First-principles data

Compound	Symmetry	Method	Remark	Result
CaGe₂As₂	R3̄m	r²SCAN+rVV10	-	cell volume (hexagonal axes) 332.6 Å³; number of atoms in the cell 15
Al₃B₃N₅P	P3m1	rev-vdW-DF2	doubtful: the cell's symmetry or starting geometry may have kept it from a lower structure	volume of the conventional unit cell (Z = 1) 146.6 Å³